{"formula": "skutterudite cobalt triphosphide", "case": "phosphorus-site sulfur (S(P))", "xc": "r²SCAN with HSE06 band edges", "remark": "further charges may be stable", "(+/-) level relative to the valence band maximum [eV]": 0.03, "(+/-) level's depth below the conduction band minimum [eV]": 0.16}
{"formula": "amorphous GeO2", "case": "electrons trapped by the film itself, mean value for the sites sampled", "xc": "r2SCAN", "remark": "the same calculation in HSE06 failed its lab check; a learned potential made the glass", "(0/-) level relative to the valence band maximum [eV]": 4.53, "(-/2-) level relative to the valence band maximum [eV]": 3.61, "(0/2-) level relative to the valence band maximum [eV]": 4.07}
{"formula": "Sn(SeO3)2 (tin(IV) selenite)", "sg": "No. 14", "case": "tin-site aluminum (Al(Sn))", "xc": "DD-RSH-CAM", "remark": "further charges may be stable", "(0/-) level relative to the valence band maximum [eV]": 1.64, "(0/-) level's depth below the conduction band minimum [eV]": 5.10}
{"formula": "β-Ga2O3", "sg": "C2/m", "case": "F on O's site next to S on O's site", "xc": "r2SCAN", "remark": "the host may rearrange around F_O–S_O(+5); F_O–S_O(+5) may not be converged", "(5+/3+) level relative to the valence band maximum [eV]": -0.01}
{"formula": "BaThBr6", "sg": "No. 51", "case": "bromine vacancy (V(Br)), Wyckoff 2f, x = 0.25, y = 0.5, z = 0.04", "xc": "DD-RSH-CAM", "remark": "further charges may be stable", "(+/0) level relative to the valence band maximum [eV]": 4.55, "(+/0) level's depth below the conduction band minimum [eV]": 0.52}
{"formula": "α-alumina", "sg": "No. 167", "case": "carbon–magnesium defect pair (C(Al)–Mg(Al))", "xc": "r2SCAN", "(3+/2+) level relative to the valence band maximum [eV]": -0.49, "(2+/+) level relative to the valence band maximum [eV]": -0.04, "(+/0) level relative to the valence band maximum [eV]": 0.33, "(0/-) level relative to the valence band maximum [eV]": 4.25, "(-/2-) level relative to the valence band maximum [eV]": 4.71}
{"formula": "Y6SeO12", "sg": "R-3", "case": "interstitial Y", "xc": "HSE06", "(3+/+) level relative to the valence band maximum [eV]": 0.91, "(3+/+) level's depth below the conduction band minimum [eV]": 3.01}
{"formula": "ZnGaAlO4", "sg": "Imma", "case": "Si on Ga's site", "xc": "r²SCAN with HSE06 band edges", "(+/0) level relative to the valence band maximum [eV]": 5.05, "(+/0) level's depth below the conduction band minimum [eV]": 0.05}
{"formula": "BaLa2In2O7", "sg": "No. 136", "case": "barium-site yttrium (Y(Ba))", "xc": "r²SCAN with HSE06 band edges", "(+/-) level relative to the valence band maximum [eV]": 3.82, "(+/-) level's depth below the conduction band minimum [eV]": 0.26}
{"formula": "Mg5CdO6", "sg": "No. 12", "case": "magnesium-site aluminum (Al(Mg)), Wyckoff position 2a (0, 0, 0)", "xc": "DD-RSH-CAM", "(+/0) level relative to the valence band maximum [eV]": 6.22, "(+/0) level's depth below the conduction band minimum [eV]": 0.03}
{"formula": "Ba4PtTi2O10", "sg": "No. 64", "case": "barium-site lanthanum (La(Ba)), at (0, 0.03, 0.36), Wyckoff 8f", "xc": "HSE06", "(+/-) level relative to the valence band maximum [eV]": 2.63, "(+/-) level's depth below the conduction band minimum [eV]": 1.08}
{"formula": "rock-salt rubidium hydride", "case": "hydrogen interstitial (H(i))", "xc": "r²SCAN+rVV10 with HSE06 band edges", "(+/-) level relative to the valence band maximum [eV]": 2.65, "(+/-) level's depth below the conduction band minimum [eV]": 1.26}
{"formula": "YZn3N3", "sg": "No. 194", "case": "zinc-site chromium (Cr(Zn)), 4f position, fractional coordinates 1/3, 2/3, 0.63", "xc": "r²SCAN with HSE06 band edges", "(+/0) level relative to the valence band maximum [eV]": 1.40, "(+/0) level's depth below the conduction band minimum [eV]": 0.45}
{"formula": "C14H10N6S4Zn", "sg": "P21212", "case": "P on N's site, site 4c at 0.05 0.88 0.98", "xc": "r²SCAN+rVV10 with HSE06 band edges", "(+/0) level relative to the valence band maximum [eV]": 1.29, "(+/0) level's depth below the conduction band minimum [eV]": 1.34}
{"formula": "3C-silicon carbide", "case": "carbon-site gadolinium (Gd(C))", "xc": "r²SCAN with HSE06 band edges", "remark": "further charges may be stable; 4f levels left out", "(3+/2+) level relative to the valence band maximum [eV]": 1.12, "(3+/2+) level's depth below the conduction band minimum [eV]": 1.11, "(2+/+) level relative to the valence band maximum [eV]": 1.74, "(2+/+) level's depth below the conduction band minimum [eV]": 0.49, "(+/0) level relative to the valence band maximum [eV]": 1.91, "(+/0) level's depth below the conduction band minimum [eV]": 0.32}
{"formula": "Ba2PtZrO6", "sg": "No. 225", "case": "oxygen vacancy (V(O))", "xc": "DD-RSH-CAM", "remark": "further charges may be stable", "(2+/+) level relative to the valence band maximum [eV]": 0.85, "(2+/+) level's depth below the conduction band minimum [eV]": 3.44, "(+/0) level relative to the valence band maximum [eV]": 1.75, "(+/0) level's depth below the conduction band minimum [eV]": 2.54}